Simulation summary

| Crystal | Space group | Theory | Remark | Result | measured |
|---|---|---|---|---|---|
| BaPd(SeO3)2 | C2/c | r²SCAN | - | energy above hull 0.0 meV/atom; cohesive energy 4.21 eV/atom; density 4.78 g/cm³ | - |
| RbTe3TmZn | #63 | r2SCAN+rVV10 | 4f levels left out | energy above hull 0.0 meV/atom; density 5.87 g/cm³; formation energy with spin-orbit coupling -1.253 eV/atom | - |
| CsIn2NpBr6 | R3 | r2SCAN+U | - | energy above hull 50 meV/atom; density 4.21 g/cm³ | - |
| Ruddlesden-Popper Sr2HfO4 | I4/mmm | r²SCAN | - | energy above hull 25 meV/atom; cohesive energy 6.48 eV/atom; density 6.51 g/cm³; formation energy with spin-orbit coupling -3.433 eV/atom | - |
| Cs6SBr4 | R-3c | r2SCAN+rVV10 | - | energy above hull 66 meV/atom; cohesive energy 3.02 eV/atom; density 3.89 g/cm³ | - |
| Ba2MnHfSe5 | Cmc21 | r2SCAN+rVV10 | - | energy above hull 34 meV/atom; cohesive energy 4.92 eV/atom; density 5.96 g/cm³; formation energy with spin-orbit coupling -1.794 eV/atom | - |
| Au2S4Sr | #88 | r²SCAN | - | energy above hull 0.0 meV/atom; cohesive energy 3.71 eV/atom; density 6.37 g/cm³; formation energy with spin-orbit coupling -0.802 eV/atom | - |
| Cs3ScF6 | P21/c | r²SCAN | - | energy above hull 0.0 meV/atom; cohesive energy 4.68 eV/atom; density 4.19 g/cm³ | - |
| Na2Ba6Nb2O9(PO4)2 | P-3m1 | r²SCAN | - | energy above hull 0.0 meV/atom; cohesive energy 5.89 eV/atom; density 5.40 g/cm³ | - |
| BBr6P | #62 | r2SCAN+rVV10 | - | energy above hull 0.0 meV/atom; cohesive energy 2.86 eV/atom; density 3.72 g/cm³ | - |
| C3Cs4O11Pa | #15 | r²SCAN | - | energy above hull 0.0 meV/atom; cohesive energy 5.46 eV/atom; density 4.44 g/cm³; formation energy with spin-orbit coupling -2.145 eV/atom | - |
| BiDyO6Sr2 | #148 | r²SCAN | 4f levels left out | energy above hull 16 meV/atom; density 7.14 g/cm³; formation energy with spin-orbit coupling -2.623 eV/atom | - |
| Cs3O4 | #43 | r2SCAN+rVV10 | - | energy above hull 2 meV/atom; cohesive energy 3.10 eV/atom; density 4.68 g/cm³ | - |
| potassium tetraperoxoniobate(V) | #121 | r²SCAN | - | energy above hull 95 meV/atom; cohesive energy 4.18 eV/atom; density 3.12 g/cm³ | - |
| PbIn2I6 | R3 | r2SCAN+rVV10 | - | energy above hull 46 meV/atom; cohesive energy 2.49 eV/atom; density 5.42 g/cm³; formation energy with spin-orbit coupling -0.553 eV/atom | - |
| SmSF | P4/nmm | r²SCAN | 4f levels left out | energy above hull 0.0 meV/atom; density 6.47 g/cm³ | density 6.49 g/cm³ (tetragonal PbFCl type, X-ray density) |
| N8Na3NpU3 | #166 | r²SCAN | - | energy above hull 74 meV/atom; cohesive energy 5.37 eV/atom; density 7.86 g/cm³; formation energy with spin-orbit coupling -1.265 eV/atom | - |
| C6H10S | #15 | r2SCAN+rVV10 | - | energy above hull 170 meV/atom; cohesive energy 4.30 eV/atom; density 1.18 g/cm³ | - |
| GaGeSe | #166 | r2SCAN+rVV10 | - | energy above hull 8 meV/atom; cohesive energy 3.71 eV/atom; density 5.09 g/cm³ | - |
| Cs3KTl2H6 | P-3m1 | r2SCAN+rVV10 | - | energy above hull 0.0 meV/atom; cohesive energy 2.06 eV/atom; density 4.80 g/cm³; formation energy with spin-orbit coupling -0.232 eV/atom | - |
| AlCmO3 | #167 | r²SCAN | - | energy above hull 0.0 meV/atom; cohesive energy 6.65 eV/atom; density 10.12 g/cm³; net moment 0.00 μB per formula unit; formation energy with spin-orbit coupling -3.455 eV/atom | - |
| C12H13Br2OP | #9 | r2SCAN+rVV10 | - | energy above hull 165 meV/atom; cohesive energy 4.69 eV/atom; density 1.91 g/cm³ | - |
| CuFrO8S2 | #2 | r²SCAN | - | energy above hull 31 meV/atom; density 4.26 g/cm³; formation energy with spin-orbit coupling -1.394 eV/atom | - |
| Li4UTi3S8 | R-3m | r²SCAN | - | energy above hull 19 meV/atom; cohesive energy 4.74 eV/atom; density 3.95 g/cm³; formation energy with spin-orbit coupling -1.652 eV/atom | - |